{"formula": "VCoRuRh", "sg": "Pmmm, orthorhombic", "xc": "r2SCAN", "log-log slope of magnetic moment versus volume": 2.78, "bulk modulus B [GPa]": 248}
{"formula": "MnGa2Br8", "sg": "C2/m", "xc": "r2SCAN+U+rVV10 shifted to the HSE06 gap", "static refractive index n(0)": 1.88, "high-frequency dielectric constant ε_∞": 3.55, "n(589 nm)": 1.93, "birefringence Δn at long wavelengths": 0.072, "birefringence at 589 nm": 0.080, "Abbe coefficient": 27}
{"formula": "Y2Fe2B2CN", "sg": "P4mm, tetragonal", "xc": "r2SCAN", "Fermi-level density of states [per eV per atom]": 0.26}
{"formula": "TiSiC2", "sg": "P-4m2", "case": "-1% uniaxial strain along [001]", "xc": "r2SCAN", "energy difference ΔE with respect to the unstrained lattice [meV per atom]": 0.853, "uniaxial normal stress (compression negative) [GPa]": -2.252}
{"formula": "HfTiO4", "sg": "I41/a", "case": "Hf vacancy", "xc": "r2SCAN with HSE06 band edges", "unpaired electron number in the q = +4 state": 0.00, "unpaired electron number in the q = +3 state": 1, "unpaired electron number in the q = +2 state": 0.00, "unpaired electron number in the q = +1 state": 1, "unpaired electron number in the q = -4 state": 0.00}
{"formula": "NaLiPuBr6", "sg": "P-31c", "xc": "r2SCAN+rVV10", "abs(m_spin) on Pu (SOC) [Bohr magnetons]": 3.82, "total spin moment (SOC included) [μB per formula unit]": 3.86}
{"formula": "Zr2N2Te", "sg": "P63/mmc, hexagonal", "case": "pressure: 10 GPa", "xc": "r2SCAN", "lowest ω_opt(Γ) (< 0 if imaginary) [1/cm]": 80.13}
{"formula": "SnPb2Si13", "sg": "P-42m", "xc": "PET-MAD-S 1.6 (machine-learned potential)", "volume [Å3/atom]": 23.2}
{"formula": "La7Ag2Te2", "sg": "Imm2, orthorhombic", "xc": "r2SCAN", "theoretical band gap [eV]": 0.00}
{"formula": "In2(C2O4)(SeO3)2·4H2O", "sg": "P-1", "case": "electrons", "xc": "r2SCAN + SOC", "remark": "The electrons are so heavy that they may hop rather than move in bands, which the calculation assumes", "Seebeck coefficient α for a doping density of 1e+18/cm³ at 300 K [μV/K]": -699, "Seebeck coefficient α for a doping density of 1e+19/cm³ at 300 K [μV/K]": -501, "Seebeck coefficient α for a doping density of 1e+20/cm³ at 300 K [μV/K]": -303, "Seebeck coefficient α for a doping density of 1e+21/cm³ at 300 K [μV/K]": -106}
{"formula": "TlHg3Sb2Br3", "sg": "Pbcm, orthorhombic", "xc": "HSE06", "theoretical minimum direct energy gap [eV]": 1.68, "theoretical band gap including spin-orbit coupling [eV]": 1.59, "theoretical smallest same-k valence-to-conduction gap with SOC [eV]": 1.72}
{"formula": "face-centered cubic cobalt", "case": "(110)-oriented surface", "xc": "r2SCAN", "work function φ [eV]": 4.55, "expt.": "Co (fcc, Fm-3m): work function 5 eV"}